Simulation summary

Calculations on Ti2Pt2InBi (I-42d) with r²SCAN + SOC (remark: The undoped crystal's own electrons and holes change the coefficient by 10 μV/K or more up to 10¹⁸ per cm³ at 600 K and up to 10¹⁹ at 900 K, and the second set's often at heavier doping and lower temperature too. Those values hang on the gap, and on giving electrons and holes the same relaxation time) yield an intrinsic thermopower at 600 K of 219 μV K⁻¹ and an intrinsic thermopower at 900 K of 191 μV K⁻¹.

Calculations on Al2BiAs (I-42d) with HSE06 + SOC yield an intrinsic thermopower at 600 K of -452 μV K⁻¹ and an intrinsic thermopower at 900 K of -273 μV K⁻¹.